{"formula": "monoclinic C4H6N11NaO2", "sg": "#15", "xc": "r²SCAN+rVV10", "energy above hull (E_hull) [meV atom⁻¹]": 284, "cohesive energy per atom [eV atom⁻¹]": 4.51, "volumetric mass density [g/cm^3]": 1.79}
{"formula": "triclinic C17H16O2", "sg": "#2", "xc": "r²SCAN+rVV10", "energy above hull (E_hull) [meV atom⁻¹]": 159, "cohesive energy per atom [eV atom⁻¹]": 5.11, "volumetric mass density [g/cm^3]": 1.33}
{"formula": "monoclinic S6Sc2TeTl2", "sg": "#12", "xc": "r²SCAN+rVV10", "energy above hull (E_hull) [meV atom⁻¹]": 19, "cohesive energy per atom [eV atom⁻¹]": 4.25, "volumetric mass density [g/cm^3]": 4.91, "SOC-corrected formation energy [eV atom⁻¹]": -1.118}
{"formula": "orthorhombic In2MnO8Te", "sg": "#65", "xc": "r²SCAN+U", "energy above hull (E_hull) [meV atom⁻¹]": 94, "volumetric mass density [g/cm^3]": 6.37, "SOC-corrected formation energy [eV atom⁻¹]": -1.618}
{"formula": "Pb(NH3)2Br2", "sg": "C2/m", "xc": "r²SCAN+rVV10", "energy above hull (E_hull) [meV atom⁻¹]": 0.0, "cohesive energy per atom [eV atom⁻¹]": 3.27, "volumetric mass density [g/cm^3]": 3.65, "SOC-corrected formation energy [eV atom⁻¹]": -0.546}
{"formula": "Li3CuF6", "sg": "Pna21", "xc": "r2SCAN", "energy above hull (E_hull) [meV atom⁻¹]": 0.0, "cohesive energy per atom [eV atom⁻¹]": 3.99, "volumetric mass density [g/cm^3]": 3.39}
{"formula": "monoclinic CeK3Np2O9", "sg": "#8", "xc": "r2SCAN", "energy above hull (E_hull) [meV atom⁻¹]": 44, "cohesive energy per atom [eV atom⁻¹]": 5.70, "volumetric mass density [g/cm^3]": 6.08, "SOC-corrected formation energy [eV atom⁻¹]": -3.006}
{"formula": "triclinic C8H7IO2Ru", "sg": "#2", "xc": "r²SCAN+rVV10", "energy above hull (E_hull) [meV atom⁻¹]": 166, "cohesive energy per atom [eV atom⁻¹]": 5.07, "volumetric mass density [g/cm^3]": 2.58, "SOC-corrected formation energy [eV atom⁻¹]": -0.231}
{"formula": "rhombohedral CdMgO2", "sg": "#160", "xc": "r2SCAN", "energy above hull (E_hull) [meV atom⁻¹]": 153, "cohesive energy per atom [eV atom⁻¹]": 4.08, "volumetric mass density [g/cm^3]": 5.02}
{"formula": "BaAu2SiSe4", "sg": "I222", "xc": "r²SCAN+rVV10", "energy above hull (E_hull) [meV atom⁻¹]": 26, "cohesive energy per atom [eV atom⁻¹]": 4.03, "volumetric mass density [g/cm^3]": 6.74, "SOC-corrected formation energy [eV atom⁻¹]": -0.828}
{"formula": "RbLaPo2", "sg": "R-3m", "xc": "r²SCAN+rVV10", "energy above hull (E_hull) [meV atom⁻¹]": 0.0, "cohesive energy per atom [eV atom⁻¹]": 3.97, "volumetric mass density [g/cm^3]": 6.22, "SOC-corrected formation energy [eV atom⁻¹]": -1.390}
{"formula": "monoclinic C14H14CdN6O3S2", "sg": "#15", "xc": "r²SCAN+rVV10", "energy above hull (E_hull) [meV atom⁻¹]": 192, "cohesive energy per atom [eV atom⁻¹]": 4.85, "volumetric mass density [g/cm^3]": 1.89}